Calculated properties

PET-OMAD-S+D3(BJ) (machine-learned potential) predicts that TiSi3C4 [R3m] has a unit cell volume (hexagonal axes, Z = 3) of 258.5 Å³.
DFT (PBEsol) predicts that hexagonal magnesium boronitride has a unit cell volume of 173.6 Å³ and a number of formula units Z of 2.
rev-vdW-DF2 predicts that Sn4SSe3 [Pm] has a unit cell volume of 212.8 Å³ and a number of atoms in the cell of 8.
r2SCAN meta-GGA predicts that rock salt thorium(IV) carbide has a unit cell volume of 154.3 Å³, a number of atoms in the cell of 8 and a volume per atom of 19.29 Å³.
r2SCAN meta-GGA predicts that Mg4Cd2Y3Ag3 [Imm2] has a unit cell volume (Z = 2) of 520.6 Å³.
DFT (PBEsol) predicts that TiBiSe2 [P-6m2] has a unit cell volume of 94.04 Å³ and a number of atoms in the cell of 4.
HSE06 hybrid DFT predicts that Ta2TiSi3C6 [P3m1] has a unit cell volume (Z = 1) of 144.0 Å³ and a volume per atom of 12.00 Å³.
DFT (PBEsol) gives CdZnSSe [P63mc] a unit cell volume of 188.5 Å³ and a number of atoms in the cell of 8.
r2SCAN+U+rVV10 predicts that nickelous oxide [P63/mmc] has a unit cell volume (4 atoms) of 36.60 Å³ and a volume per atom of 9.150 Å³.
r2SCAN meta-GGA predicts that NaAl2F7 [Imma] has a unit cell volume (Z = 4) of 483.6 Å³.
rigid-ion Morse (force field) gives Zr2SnSiO8 [I-4m2] a unit cell volume (24 atoms) of 292.4 Å³.
r2SCAN+rVV10 predicts that Ba5(BO3)3Br [Pnma] has a unit cell volume of 1202 Å³ and a number of formula units Z of 4.
MACE-MPA-0 (machine-learned potential) gives Cd2Zn5S7 [R3m] a unit cell volume (hexagonal axes) of 916.4 Å³, a number of formula units Z of 3 and a volume per atom of 21.82 Å³.
r2SCAN+U predicts that Li2Ni3RhO8 [C2/m] has a unit cell volume of 273.6 Å³ and a number of atoms in the cell of 28.
PET-MAD-S 1.6 (machine-learned potential) gives CaLuLiS3 [C2/m] a unit cell volume of 492.2 Å³ and a number of atoms in the cell of 24.
HSE06 hybrid DFT predicts that Pb2CdSe2Te [P3m1] has a unit cell volume of 172.9 Å³ and a number of atoms in the cell of 6.